crystal & symmetry & functional & result \\
\hline
Al$_{3}$Ga$_{3}$Zn & P6$_{3}$/m & r²SCAN & zz component of the Zn electric-field-gradient tensor in its principal axis system 0.14 ×10²¹ V/m²; EFG asymmetry parameter η at the Zn site 0.00; magnitude of the Zn quadrupole coupling constant 0.409 MHz; max. NQR freq. (Zn) 0.123 MHz; zz component of the Ga electric-field-gradient tensor in its principal axis system -2.26 ×10²¹ V/m²; EFG asymmetry parameter η at the Ga site 0.53 \\
Co$_{4}$LaP$_{4}$Y & P4/mmm & r²SCAN & zz component of the La electric-field-gradient tensor in its principal axis system -2.56 ×10²¹ V/m²; EFG asymmetry parameter η at the La site 0.00; magnitude of the La quadrupole coupling constant 12.8 MHz; max. NQR freq. (La) 2.73 MHz; zz component of the Y electric-field-gradient tensor in its principal axis system -2.18 ×10²¹ V/m²; EFG asymmetry parameter η at the Y site 0.00 \\
Br$_{5}$FRb$_{2}$Re & I4mm & r2SCAN+rVV10 & zz component of the Rb electric-field-gradient tensor in its principal axis system 1.27 ×10²¹ V/m²; EFG asymmetry parameter η at the Rb site 0.02; magnitude of the Rb quadrupole coupling constant 4.11 MHz; max. NQR freq. (Rb) 2.05 MHz; zz component of the Re electric-field-gradient tensor in its principal axis system -15.4 ×10²¹ V/m²; EFG asymmetry parameter η at the Re site 0.00 \\
MgZr(PO$_{4}$)$_{2}$·4H$_{2}$O & P-1 & r²SCAN & zz component of the Zr electric-field-gradient tensor in its principal axis system -3.18 ×10²¹ V/m²; EFG asymmetry parameter η at the Zr site 0.73; magnitude of the Zr quadrupole coupling constant 13.5 MHz; max. NQR freq. (Zr) 3.74 MHz \\